Computed values

Au<sub>3</sub>PdSc<sub>2</sub> in P4mm was studied in r2SCAN+SOC, where its conventional cell volume equals 107.1 Å³ and its number of formula units Z equals 1. AlOsO<sub>4</sub> in P2<sub>1</sub>/c was studied in r2SCAN meta-GGA, where its conventional cell volume equals 118.6 Å³, its number of formula units Z equals 2 and its volume per atom equals 9.881 Å³. Within HSE06 hybrid DFT, SrCdO₂ in Cmmm, #65 is found to have a conventional cell volume of 359.3 Å³ and a number of formula units Z of 6. Within vdW-DF3-opt2, tetragonal TlS in I4/mcm is found to have a conventional cell volume (Z = 8) of 415.8 Å³.